{"compound": "hexagonal Mn₄GeC₂As", "space_group": "P-6m2", "method": "r2SCAN", "distance to the convex hull [meV per atom]": 173, "cohesive energy [eV/atom]": 4.40, "DOS at the Fermi level [per eV per atom]": 0.34, "Sommerfeld parameter γ from the bare DOS at E_F [mJ/(mol K²)]": 6.40, "crystallographic density D_x [g/cm^3]": 7.10}